Compound	Symmetry	Functional	Remark	Result
K2TlInCl8	I-4, #82	r²SCAN+rVV10	-	me* 1.04 m_e
hexagonal Zr (10-11)/zinc-blende AlSb (110) junction	-	r²SCAN+rVV10	this method failed a lab check: work of separation	work per unit area to separate the interface into two free surfaces 2.20 J/m2